DFT (PBEsol) run on Cs2PuCl6 in P-3m1 (remark: without LO-TO splitting) finished: highest zone-center phonon frequency = 290 cm⁻¹
PET-OMat-S+D3(BJ) (machine-learned potential) run on CdMgSTe in P3m1, No. 156, uniaxially strained by +1% along [0001], zero transverse strain (remark: without LO-TO splitting) finished: highest zone-center phonon frequency = 346 cm⁻¹